Computed values

r2SCAN+U run on Ra2FeTaO6 in Fm-3m finished: theoretical band gap = 2.31 eV
r2SCAN+rVV10 run on cubic Ir (111)/fcc Ni (111) finished: interfacial work of separation = 4.87 J/m^2, shortest film–substrate distance = 2.37 Å, contact potential difference V_CPD = 0.55 eV